Computed values

At the DFT-r2SCAN level, κ-Hf9W4Ni shows a unit cell volume of 551.0 Å³ and a number of formula units Z of 2.
According to r²SCAN+SOC, tetragonal Sr2IrN2 (I4/mmm, tetragonal) has a unit cell volume (Z = 2) of 190.7 Å³.
According to DFT-r2SCAN, rhombohedral LiErS2 (R-3m, rhombohedral) has a unit cell volume (hexagonal axes, 12 atoms) of 238.8 Å³.
According to r²SCAN+rVV10, hexagonal Pb4SiC3 (P-6m2, hexagonal) has a unit cell volume of 183.2 Å³, a number of formula units Z of 1 and a volume per atom of 22.90 Å³.
According to PBE+D3(BJ), monoclinic HfMoS4 (P2/m, monoclinic) has a unit cell volume (6 atoms) of 112.1 Å³ and a volume per atom of 18.69 Å³.
At the DFT-r2SCAN level, LuVGe (I4/mmm) shows a unit cell volume (12 atoms) of 231.1 Å³.
According to PBE+U, orthorhombic Pb4Cr2O7 (Cmce, orthorhombic) has a unit cell volume (Z = 4) of 840.3 Å³.
At the DFT-r2SCAN level, tetragonal Na2Li4Br3Cl3 (P4mm, tetragonal) shows a unit cell volume of 249.7 Å³ and a number of formula units Z of 1.
At the vdW-DF2 level, monoclinic HfTi5C2N2 (C2, monoclinic) shows a unit cell volume (20 atoms) of 256.8 Å³.
According to DFT-PBEsol, orthorhombic TaPb2 (Fddd, orthorhombic) has a unit cell volume (48 atoms) of 1132 Å³ and a volume per atom of 23.59 Å³.
According to DFT (LDA), tetragonal Ti2InAl (P4/mmm, tetragonal) has a unit cell volume of 66.19 Å³ and a number of formula units Z of 1.
According to MACE-MPA-0 (machine-learned potential), In3BSb4 (I-42m) has a unit cell volume of 494.7 Å³ and a number of formula units Z of 2.
At the rSCAN level, tetragonal ordered Hf0.5Ti0.5Ru (P4/mmm, tetragonal) shows a unit cell volume (4 atoms) of 62.70 Å³ and a volume per atom of 15.68 Å³.
According to DFT-r2SCAN, tetragonal LaFe2Ge2 (I4/mmm, tetragonal) has a unit cell volume (Z = 2) of 183.3 Å³.
According to DFT-r2SCAN, orthorhombic Cs3H(SH)2 (Amm2, orthorhombic) has a unit cell volume of 440.0 Å³ and a number of formula units Z of 2.
At the PET-MAD-S 1.6 (machine-learned potential) level, trigonal LaAuZnSb2 (P3m1, trigonal) shows a unit cell volume of 138.4 Å³ and a number of formula units Z of 1.